DFT results

With DFT-r2SCAN, we obtain for Ba7SiO4(BO3)3Br (P63mc) (remark: has imaginary modes; without LO-TO splitting) a highest-frequency Γ mode without LO–TO splitting of 1286 cm-1.